formula; symmetry; functional; remark; result
Fe₄Ge₃F₂₄; R-3; r²SCAN+U+rVV10; -; total magnetic moment 10.00 μB per formula unit
Zr₂MnFeRu₄; I4/mmm; r2SCAN; another spin order may be lower; total spin moment per formula unit 7.68 μB
NbMoAl₆; P4/mmm; r2SCAN; -; total magnetic moment 0.00 μB/formula unit
Sr₄Ta₃VO₁₂; Im-3m; r²SCAN+U; -; total magnetization per formula unit 2.0 Bohr magnetons
Li₂MnTeO₆; C2; HSE06; another spin order may be lower; magnetic moment 3.0 μB per formula unit
half-Heusler MnPdTe; -; r2SCAN; -; total magnetic moment per formula unit 0.00 μB
Na2Ti2Si2O9; Pbcn; HSE06; -; magnetic moment 0.00 μB/formula unit
Li₄Ba₃CaAs₄; P6₃/mmc; r2SCAN; -; total magnetic moment 0.00 μB per formula unit
LiMg₂Sc₂AsS₄; C2/m; r²SCAN+rVV10; -; total spin moment 0.00 μB/formula unit
Cs₂CuCl₄; Pnma; r2SCAN; in its own antiferromagnetic order; magnetic moment 0.00 μB per formula unit
Zr₂VSSe₅; P3m1; MS2; another spin order may be lower; total spin moment 1.09 μB/formula unit
FeMgO2; C2/m; PBEsol; not the ground state; net magnetic moment 0.00 μB per formula unit
In₃Te; R-3m; r²SCAN+rVV10; -; total magnetic moment 0.00 μB/formula unit
MgTiVO₄; Cm; r2SCAN; not the ground state; net moment 2.40 μB/formula unit
V₂CrAl; F-43m; r2SCAN; -; net moment per formula unit 1.0 μB
Mn5Ga2Ge; I4/mmm; r2SCAN; -; net magnetic moment 0.00 μB/formula unit
Sc4Fe2AlSi3; Cm; r2SCAN; -; net moment per formula unit 0.16 μB
LaBiOS2; P4/nmm; r²SCAN+rVV10; -; total magnetic moment 0.00 μB/formula unit
Ca₁₀Sb₄O₃; I4/mmm; r²SCAN+rVV10; -; total magnetic moment 0.00 μB per formula unit
LaNi₃B; Imma; r2SCAN; -; net moment per formula unit 0.00 μB
Ni3Si; Pm-3m; optB88-vdW; -; magnetic moment 0.00 μB/formula unit
CsVF3; Pm-3m; HISS; -; total magnetic moment 0.00 μB per formula unit
CoPtNi; P3m1; PBEsol; another spin order may be lower; total magnetic moment per formula unit 2.75 μB
RbSrTiCl₆; Cc; r²SCAN+U+rVV10; -; magnetic moment per formula unit 1.00 μB
MnPd; Pm-3m; HSE06; in its own antiferromagnetic order; total spin moment 0.00 μB/formula unit
In8RuSi7O28; Cm; B3LYP; -; magnetic moment per formula unit 0.00 μB
Mg₅Pd₄Fe; P4/mmm; PBEsol; another spin order may be lower; total magnetic moment 2.23 μB per formula unit
Sr₃CoNbO₇; Aea2; PBE+U; -; total spin moment 0.00 μB/formula unit
scheelite-type KRuO₄; -; r²SCAN+rVV10; -; magnetic moment 0.00 μB per formula unit
GdTlSe₂; R-3m; HSE06; other calculations of this phase find no net moment; total magnetization per formula unit 7.0 Bohr magnetons
NaTlCl₂; Fd-3m; r²SCAN+rVV10; -; total spin moment 0.00 μB per formula unit
Tl₃U₃VSe₈; R-3m; r²SCAN+rVV10; -; total spin moment 10.00 μB per formula unit